DFT results

At the harmonic phonons in HSE06 (as a correction to r2SCAN's) level, La3NpO8 [C2/c, monoclinic] (element: Np) shows a HSE06 rms displacement of Np along one axis at 0 K of 0.0257 Å and a HSE06 rms displacement of Np along one axis at 298 K of 0.065 Å.